compound; symmetry; functional; remark; Pugh ratio (K/G); v_l [km/s]; speed of sound (transverse waves) [km/s]; average elastic wave velocity v_m [km/s]; Debye temperature θ_D [K]; κ_L,min [W/m-K]
copper tungsten selenide Cu2WSe4; P-42m; r²SCAN+rVV10; -; 1.60; 2.84; 1.66; 1.84; 190; 0.41
calcium palladium silicide Ca2PdSi; P2_1/m; DFT (r2SCAN); metallic, and in good metals electrons carry most of the heat; 2.49; 4.58; 2.34; 2.63; 268; 0.61
manganese nickel silicide MnNi9Si2; P4/mmm; DFT (r2SCAN); metallic, and in good metals electrons carry most of the heat; 2.08; 6.56; 3.55; 3.96; 536; 1.6
potassium lead chromium oxide K2PbCr2O8; R-3m; DFT (r2SCAN); -; 2.32; 4.06; 2.12; 2.38; 287; 0.76